Simulation summary

| formula | symmetry | theory | remark | formation energy from the elements [eV atom⁻¹] |
|---|---|---|---|---|
| L12 TiIr₃ | #221 | RPA@PBEsol | doubtful: it includes the strain energy of another functional's geometry | -0.73 |
| Sr3FeSn2O9 | P-3m1 | r2SCAN+U | - | -2.40 |